DFT results

compound; symmetry; functional; result
CdNa₆Br₆Cl₂; Fm-3m; r²SCAN+rVV10; "nearest neighbours (Cd–Br) 2.79 Å; nearest neighbours (Na–Cl) 2.89 Å"
Zn₄HgTe₅; I-4m2; r2SCAN; formation energy -0.5 eV/atom